1. monoclinic HfZrO4(10-2) [ferroelectric hafnia (210)] covered by γ-Ca2GeO4(010): r²SCAN+rVV10 with HSE06 band edges valence band discontinuity ΔEv (positive if higher in Ca2GeO4) 0.0903 eV, conduction band discontinuity ΔEc (positive if higher in Ca2GeO4) -0.177 eV
2. MnTi3(PO4)6 [R3]: DFT-HSE06 highest Mn on-site moment magnitude within atom-centered spheres 2.53 Bohr magnetons, highest O on-site moment magnitude within atom-centered spheres 0.25 Bohr magnetons
3. Ba3Au4Ga4 [No. 71], (114) face, top layer Au, then Au and BaGa: DFT-r2SCAN tensile surface stress τ averaged over in-plane directions 0.3 N/m
4. Na2Si2O5 [No. 14]: DFT-r2SCAN second-order elastic constant C44 31.7 GPa, second-order elastic constant C55 29.0 GPa, second-order elastic constant C66 50.2 GPa, second-order elastic constant C15 11.5 GPa, second-order elastic constant C25 -1.4 GPa, second-order elastic constant C35 -0.3 GPa
5. K2TlAgBr5 [No. 36]: r²SCAN+rVV10 electric field gradient (EFG) Vzz at thallium nuclei 3.95 ×10²¹ V/m², ηQ(Tl) 0.85, electric field gradient (EFG) Vzz at silver nuclei 10.2 ×10²¹ V/m², ηQ(Ag) 0.36
6. Zn3O2S [No. 36]: r²SCAN+rVV10 V/N 13.8 A^3/atom
7. MoO3 [Pna21], interstitial Li, in the growth that favours it most: r²SCAN with HSE06 band edges formation energy at the VBM for charge state +1 -2.06 eV, formation energy at the VBM for charge state 0 1.00 eV
8. a-O60Sr20Ti20, point defect O_i: DFT-HSE06 (remark: this method missed its lab check; a learned potential made the glass; only 3 of 6 sites gave a value; often inside a band) trap level σ over sites (vertical transition 0 → +1, energies from Ev) 0.06 eV
9. La2CePt3Sn3 [No. 38]: DFT-r2SCAN density of states at the Fermi level 0.27 per eV per atom
10. SrCa8As6 [No. 148], point defect As_i: r²SCAN+rVV10 with HSE06 band edges zero-phonon line for electron capture in charge state 0 1.29 eV, relaxation energy for electron capture in charge state 0 0.29 eV, average phonon energy for electron capture in charge state 0 23 meV, S (Huang–Rhys, lower bound) for e⁻ capture at q = 0 12.9, classical activation energy for non-radiative electron capture by a centre of charge 0 0.85 eV, peak emission energy Eem for electron capture at charge 0 (if radiative) 1.00 eV
11. C12H19BO4 [No. 2]: r²SCAN+rVV10 distance to the convex hull 144 meV per atom, cohesive energy 4.68 eV atom⁻¹, density 1.32 g/cm3
12. Hf24CrSi15 [No. 44]: DFT-r2SCAN maximum magnetic moment on an individual atom 2.72 Bohr magnetons, Js 0.04 T, absolute DOS spin polarization at EF 2 %, magnetic energy difference ΔE = E_other − EFM (lowest-energy other order) 8 meV per magnetic atom